Simulation summary

Q: What does DFT (r2SCAN) give for Al2 Ge2 Sr1 (P3̄m1, No. 164)?
A: The size of the Al NMR quadrupolar coupling C_Q is 0.571 MHz, the highest Al NQR frequency is 0.171 MHz, the main component V_zz of the EFG tensor at Ge is -0.44 ×10²¹ V/m², the asymmetry parameter of the electric field gradient at Ge is 0.00, the size of the Ge NMR quadrupolar coupling C_Q is 2.10 MHz and the highest Ge NQR frequency is 0.350 MHz.

Q: What does PBEsol+DMFT give for Co3 Ni2 Rh1 (Amm2, No. 38)?
A: The calculated band gap E_g is 0.00 eV.

Q: What does DFT (r2SCAN) give for BaSn(PO4)2 (P-3)?
A: The high-frequency dielectric constant is 2.86, the ionic permittivity is 6.97, the optical refractive index is 1.69, the birefringence is 0.020, the reflectance in the transparent region below the gap is 0.066 and the electronic polarizability is 15.0 Å³ per formula unit.

Q: What does r²SCAN with HSE06 band edges give for dititanium nitride/AlGaSb₂(110) (remark: this method failed its lab check)?
A: The barrier height Φ_Bn is 0.51 eV and the barrier height Φ_Bp is 0.34 eV.